Simulation summary

Na1 Pb1 Pr1(10-10) surface [P6_3/mmc] / r2SCAN / surface energy: 0.7 J/m2
R32 Ni3Se2(10-11) on P41212 TeO2(101) / r2SCAN+rVV10 (remark: this method failed a lab check: work of separation) / work of separation: 0.495 J/m²
Be2 Cl6 Te7 [Pnnm], self-trapped hole (STH) / r2SCAN+rVV10 (remark: no self-trapped carrier was found) / trapping energy: 0.00 eV
RbAs [Cmcm], on the lattice of CsAs / r2SCAN / density of states within about 0.2 eV of the Fermi level: 0.408 states/eV per atom
Nb(100) [Im-3m] contact on Cs2ZrCl6(100) [Fm-3m] / r2SCAN+rVV10 with HSE06 band edges (remark: this method failed a lab check: a barrier's change between two metals on one substrate) / electron barrier: 0.50 eV / hole barrier: 4.42 eV
IrAs3(100) [Im-3] deposited on ZnCr2O4(100) [Fd-3m] / r2SCAN+rVV10 with HSE06 band edges / valence offset (film less substrate): 2.65 eV / conduction offset (film less substrate): -0.88 eV
Si1 Ta1 Ti1 [P4/nmm] / HSE06 / formation energy: -0.6 eV/atom
As1 Hf2 Zr2 [P-3m1] / BLYP / density of states within about 0.2 eV of the Fermi level: 0.907 states/eV per atom
I4/mmm WSi2(110) on P63/mmc MoTe2(0001), fit 2 / r2SCAN+rVV10 with HSE06 band edges (remark: this method failed a lab check: a barrier's change between two metals on one substrate) / electron barrier: 0.295 eV / hole barrier: 0.914 eV
Cl3 Nd3 O6 U1(10-10) surface [P6_3/m], terminated by Cl over Nd, from the bulk band edges / HSE06 (remark: 4f levels left out) / surface electron affinity: 3.8 eV
Cu1 Ge1 Ti1(001) surface [Pnma], terminated by a half-occupied layer of Cu over Ge / r2SCAN / work function: 4.4 eV
Ba3 P6 Si4 [P2_1/m], at a temperature of 300 K / r2SCAN / cubic forces at classical thermal displacements percent of harmonic: 17 / four phonon percent of heat carrying phonons scattering: 17 / tunnelling percent of conductivity: 14
Hf3 In2 Zr3 [Pmmm] / r2SCAN / states at the Fermi level per eV per atom of its element (Hf 5d): 0.78 / states at the Fermi level per eV per atom of its element (Zr 4d): 0.82 / states at the Fermi level per eV per atom of its element (In 5s): 0.015 / states at the Fermi level per eV per atom of its element (In 5p): 0.20
Bi1 In2 Sb1 Te4 [P2/m], at a temperature of 300 K / r2SCAN+rVV10 / cubic forces at classical thermal displacements percent of harmonic: 26 / four phonon percent of heat carrying phonons scattering: 15 / tunnelling percent of conductivity: 15
Ag2 Cd1 S4 Si1 [I-42m] / r2SCAN+rVV10 / largest acousto-optic figure of merit for longitudinal sound: 6.06 10⁻¹⁵ s³/kg / largest Brillouin figure n⁷p²/ρv: 747.5 10⁻⁹ m² s/kg / change of the mean refractive index with pressure: 5.05 10⁻³ per GPa / largest stress-optic coefficient: 56.1 per TPa
C11H13NO2 [C2] / HSE06 / theoretical band gap: 4.1 eV
Cs2 Na1 P2 Sc1 [Ibam], at a temperature of 600 K / r2SCAN+rVV10 / median speed (heat carriers along the best direction): 1.6 km/s / median lifetime (heat carriers along the best direction): 2.6 ps
Cr1 F6 Li1 Mg1 [P-31c] / r2SCAN+U / quadrupole coupling size (Mg): 0.079 MHz / highest NQR line (Mg): 0.024 MHz / field gradient Vzz (Cr): 0.36 ×10²¹ V/m² / field gradient's asymmetry (Cr): 0.00 / quadrupole coupling size (Cr): 1.30 MHz / highest NQR line (Cr): 0.648 MHz
P1 Sc3 Te3(001) surface [P2_1/m] / RPBE / adsorption energy of H by RPBE: 0.54 eV / adsorption energy of OH by RPBE: -0.02 eV / adsorption energy of H less that of OH by RPBE: 0.55 eV
Ag3 Ba6 Pt1 [P2_1/c] / r2SCAN / states at the Fermi level per eV per atom of its element (Ba 5d): 0.72 / states at the Fermi level per eV per atom of its element (Pt 5d): 0.065 / states at the Fermi level per eV per atom of its element (Ag 4d): 0.017
Co1 Pd1 Zr4 [P4/mmm] / EAM (force field) / volume: 20 Å³/atom
Ca5Mn2N6 [Pm] / r2SCAN / largest atomic moment: 0.79 μB / magnetisation: 0.00 T / lead of parallel spins over the best other order: -2 meV per magnetic atom
Ba1 Bi4 Sr1 [Pm] / r2SCAN+rVV10 / mean Bader charge (Ba): 1.22 e / mean Bader charge (Sr): 1.37 e / mean Bader charge (Bi): -0.65 e
Cu2 Si2 Ti1 [I4/mmm] / r2SCAN / bulk modulus: 151 GPa